Calculated properties

the I4/mcm AgAuF₄(112)/R3m InSe(0001) heterojunction was studied in r2SCAN+rVV10 with HSE06 band edges, where its Ev(AgAuF₄) - Ev(InSe) equals -1.70 eV and its Ec(AgAuF₄) - Ec(InSe) equals -0.53 eV. Bi₂Sn₂Te₅ [P-3m1] was studied in r2SCAN and r2SCAN+rVV10, where its highest polar LO phonon frequency equals 141 cm^-1. Substitutional Br on the Se site (Br_Se) in gallium selenide [C2/m] (4i site at (0.04, 0, 0.33), under the growth conditions most favorable for the defect) was studied in r2SCAN+rVV10 with HSE06 band edges, where its defect formation energy ΔHD,q (q = +1, EF = EV) equals -0.35 eV, its defect formation energy ΔHD,q (q = 0, EF = EV) equals 1.54 eV, its defect formation energy ΔHD,q (q = -1, EF = EV) equals 2.79 eV, its defect formation energy ΔHD,q (q = -2, EF = EV) equals 5.31 eV and its defect formation energy ΔHD,q (q = -3, EF = EV) equals 7.57 eV. La₃Pt₄In₂Ge₂ [P-3m1] was studied in r2SCAN, where its mean net atomic charge of La from Bader analysis equals 1.63 e, its mean net atomic charge of Pt from Bader analysis equals -1.34 e, its mean net atomic charge of In from Bader analysis equals 0.56 e and its mean net atomic charge of Ge from Bader analysis equals -0.34 e.